DFT results

Formula, Space group, Theory, Result
Al1 As3 In3 P1, No. 8, r2SCAN+D3(BJ)-ATM, unit-cell volume (16 atoms) 415.6 Å³
K1 Mg4 S2 Se4 Y1, No. 164, r2SCAN, volume of the unit cell 311.6 Å³; number of atoms in the cell 12; volume per atom 25.97 Å³
CdSnSb2, I-42d, PET-MAD-S 1.6+D3(BJ) (machine-learned potential), unit-cell volume (Z = 4) 548.3 Å³
N1 Se3 Tl3, No. 160, PBE, "volume of the unit cell (hexagonal axes, 21 atoms) 583.6 Å³; volume per atom 27.79 Å³"
Ca2AlCl7, C2, r2SCAN, cell volume V (Z = 2) 561.4 Å³
Cs2 F6 Pb1, No. 38, HSEsol, cell volume V 349.9 Å³; number of formula units Z 2
Fe2N, P-31m, SevenNet-0 (machine-learned potential), unit-cell volume 84.48 Å³; number of formula units Z 3
Na2 O10 Ti5, No. 63, r2SCAN, unit cell volume 862.2 Å³; number of atoms in the cell 68
rock-salt BaO, No. 225, HSE06, volume of the unit cell 169.0 Å³; number of formula units Z 4
In2 S1 Se5 Y2, No. 8, LDA, conventional cell volume 531.6 Å³; number of formula units Z 2; volume per atom 26.58 Å³
Cs1 K1 S3, No. 36, r2SCAN+rVV10, volume of the conventional unit cell (20 atoms) 594.6 Å³
W2BSi, P-6m2, PBEsol, conventional cell volume (Z = 1) 51.42 Å³
Cu1 In1 S1 Te1, No. 24, PBEsol, volume of the conventional unit cell 399.2 Å³; number of atoms in the cell 16
Gd1 N1 O15 Sn12 Sr3, No. 143, r2SCAN, unit cell volume 594.6 Å³; number of atoms in the cell 32
Ba2 Ge1 O6 Sn1, No. 123, LDA, unit-cell volume 129.2 Å³; number of formula units Z 1; volume per atom 12.92 Å³
La4 O10 Pd3, No. 139, SevenNet-l3i5 (machine-learned potential), unit cell volume (34 atoms) 474.9 Å³; volume per atom 13.97 Å³
Hf6 O2 Ti1 Zr1, No. 123, HSE06, unit cell volume 179.7 Å³; number of formula units Z 1
Cl1 Cs2 F6 Pb1, No. 225, LDA, volume of the conventional unit cell 806.9 Å³; number of atoms in the cell 40; volume per atom 20.17 Å³
C10H8BrN3O2, P21/m, PET-OMAD-S+D3(BJ) (machine-learned potential), cell volume V 496.8 Å³; number of formula units Z 2
Ge1 P1 Se1, No. 52, HSE06+D3, volume of the conventional unit cell (24 atoms) 544.1 Å³
Ga2 Sm1, No. 191, r2SCAN, cell volume V 65.10 Å³; number of atoms in the cell 3
Al3 Ir3 Si1, No. 166, PBEsol, cell volume V (hexagonal axes) 306.8 Å³; number of formula units Z 3
SrPt2In3, Cmcm, r2SCAN, volume of the unit cell 542.2 Å³; number of atoms in the cell 24
F6 Mn1 Rb2 V1, No. 225, SCAN+rVV10, volume of the unit cell (40 atoms) 581.2 Å³
CaMnRhP2, I-4m2, PBEsol, cell volume (Z = 2) 149.2 Å³
LiTh3AsO5, P4/nmm, r2SCAN, cell volume 634.0 Å³; number of formula units Z 4
Co3 O4, No. 12, r2SCAN+U+rVV10, unit cell volume 144.5 Å³; number of formula units Z 2
Ag2 Hg1 Mg3 Y3, No. 38, PBEsol, volume of the unit cell 410.9 Å³; number of formula units Z 2
Be1 Zr1, No. 63, r2SCAN, unit-cell volume 130.0 Å³; number of atoms in the cell 8
PdCrO2, R-3m, r2SCAN0, unit cell volume (hexagonal axes) 133.0 Å³; number of atoms in the cell 12
Al4 Au1 Ni1, No. 66, PBEsol, volume of the conventional unit cell (24 atoms) 367.8 Å³
Cs1 O6 Ti3, No. 71, r2SCAN+rVV10, unit-cell volume 580.4 Å³; number of atoms in the cell 40